Simulation summary

We ran PBEsol+DMFT on tetragonal TiFe4Al8 in I4/mmm (5 GPa) and found that its Sommerfeld constant is 138.1 mJ/(mol K²).
When Ru2Ga2Ge in P-3m1 is calculated with PBEsol+DMFT, the Sommerfeld constant is 6.690 mJ/(mol K²).